Calculations on TlSe-type InGaSe2 with G₀W₀@r2SCAN yield a band narrowing at E_F from r2SCAN to G0W0 of -25 %, a r2SCAN+G0W0 occupied QP bandwidth of 7.49 eV and a G0W0 quasiparticle weight at the Fermi level (r2SCAN starting point) of 0.748.